DFT results

| crystal | symmetry | case | theory | remark | result |
|---|---|---|---|---|---|
| 4H-SnS2 | P63mc | Ga on Sn's site | r²SCAN+rVV10 with HSE06 band edges | - | zero-phonon line (ZPL) for electron capture at q = 0 1.40 eV; Franck–Condon shift for electron capture at charge 0 0.56 eV; mean energy of the phonons coupled to electron capture by a center of charge 0 25 meV; lower bound on the electron–phonon coupling strength (Huang–Rhys S) for electron capture at defect charge 0 22.2; classical electron capture barrier for charge state 0 0.31 eV; vertical emission energy for radiative electron capture by the 0 state 0.84 eV |
| 2H-molybdenum disulfide | - | native Mo interstitial | DD-RSH-CAM | - | zero-phonon line (ZPL) for hole capture at q = +1 0.82 eV; E_rel (h⁺ capture at q = +1) 0.05 eV; photoluminescence peak energy for radiative recombination of a valence-band hole with the defect in charge state +1 0.77 eV; emission bandwidth at 300 K for hole capture by a center of charge +1 0.12 eV |
| RTP (rubidium titanyl phosphate) | - | H interstitial | r²SCAN with HSE06 band edges | - | zero-phonon line (ZPL) for hole capture at q = 0 3.99 eV; E_rel (h⁺ capture at q = 0) 0.57 eV; ⟨ħω⟩ (h⁺ capture, initial q = 0) 95 meV; lower-bound estimate of the Huang–Rhys parameter S for hole trapping in charge state 0 6.0; classical hole capture barrier (q = 0) 5.10 eV; photoluminescence peak energy for radiative recombination of a valence-band hole with the defect in charge state 0 3.42 eV |
| Ruddlesden-Popper strontium orthostannate | I4/mmm | Al incorporated on the Sn sublattice | r²SCAN with HSE06 band edges | further charges may be stable | zero-phonon line (ZPL) for electron capture at q = 0 3.12 eV; Franck–Condon shift for electron capture at charge 0 1.29 eV; mean energy of the phonons coupled to electron capture by a center of charge 0 49 meV; lower bound on the electron–phonon coupling strength (Huang–Rhys S) for electron capture at defect charge 0 26.1; classical electron capture barrier for charge state 0 0.65 eV; vertical emission energy for radiative electron capture by the 0 state 1.83 eV |
| NaLaGa4S8 | Fddd | missing S atom, Wyckoff position 32h (0.0, 0.0, 0.58) | r²SCAN with HSE06 band edges | further charges may be stable | zero-phonon line (ZPL) for electron capture at q = +1 1.91 eV; Franck–Condon shift for electron capture at charge +1 1.01 eV; mean energy of the phonons coupled to electron capture by a center of charge +1 22 meV; lower bound on the electron–phonon coupling strength (Huang–Rhys S) for electron capture at defect charge +1 45.2; classical electron capture barrier for charge state +1 0.20 eV; vertical emission energy for radiative electron capture by the +1 state 0.90 eV |
| Mg3Se2S | Cc | native Se interstitial | r²SCAN+rVV10 with HSE06 band edges | further charges may be stable | zero-phonon line (ZPL) for electron capture at q = +2 2.89 eV; Franck–Condon shift for electron capture at charge +2 1.28 eV; vertical emission energy for radiative electron capture by the +2 state 1.61 eV; PL FWHM (300 K, electron capture, initial charge +2) 0.62 eV |
| anorpiment (arsenic trisulfide) | - | F incorporated on the S sublattice, 2i position, fractional coordinates 0.31, 0.78, 0.62 | r²SCAN+rVV10 with HSE06 band edges | - | zero-phonon line (ZPL) for electron capture at q = 0 1.41 eV; Franck–Condon shift for electron capture at charge 0 1.08 eV |
| clinopyroxene CaZnGe2O6 | - | vanadium incorporated on the Zn sublattice | r²SCAN with HSE06 band edges | further charges may be stable | zero-phonon line (ZPL) for electron capture at q = +2 2.59 eV; Franck–Condon shift for electron capture at charge +2 0.88 eV; mean energy of the phonons coupled to electron capture by a center of charge +2 82 meV; lower bound on the electron–phonon coupling strength (Huang–Rhys S) for electron capture at defect charge +2 10.8; classical electron capture barrier for charge state +2 0.83 eV; vertical emission energy for radiative electron capture by the +2 state 1.71 eV |
| α-alumina | R-3c | La incorporated on the Al sublattice | DFT-HSE06 | - | zero-phonon line (ZPL) for electron capture at q = +1 7.36 eV; Franck–Condon shift for electron capture at charge +1 1.54 eV; mean energy of the phonons coupled to electron capture by a center of charge +1 89 meV; lower bound on the electron–phonon coupling strength (Huang–Rhys S) for electron capture at defect charge +1 17.3; classical electron capture barrier for charge state +1 5.50 eV; vertical emission energy for radiative electron capture by the +1 state 5.82 eV |
| Cd4TeSe3 | Pmm2 | Se vacancy, site 2g at 0 0.26 0.78 | r²SCAN+rVV10 with HSE06 band edges | further charges may be stable | zero-phonon line (ZPL) for electron capture at q = +1 0.91 eV; mean energy of the phonons coupled to electron capture by a center of charge +1 11 meV; classical electron capture barrier for charge state +1 0.01 eV |
| InAlSb2 | R3m | interstitial Sb | r²SCAN+rVV10 with HSE06 band edges | - | zero-phonon line (ZPL) for electron capture at q = 0 0.60 eV; Franck–Condon shift for electron capture at charge 0 0.12 eV; mean energy of the phonons coupled to electron capture by a center of charge 0 23 meV; lower bound on the electron–phonon coupling strength (Huang–Rhys S) for electron capture at defect charge 0 5.1; classical electron capture barrier for charge state 0 0.48 eV; vertical emission energy for radiative electron capture by the 0 state 0.48 eV |
| GeAsS | Pnna | N incorporated on the S sublattice | r²SCAN+rVV10 with HSE06 band edges | - | zero-phonon line (ZPL) for electron capture at q = 0 1.70 eV; Franck–Condon shift for electron capture at charge 0 0.32 eV; mean energy of the phonons coupled to electron capture by a center of charge 0 34 meV; lower bound on the electron–phonon coupling strength (Huang–Rhys S) for electron capture at defect charge 0 9.4; classical electron capture barrier for charge state 0 1.45 eV; vertical emission energy for radiative electron capture by the 0 state 1.37 eV |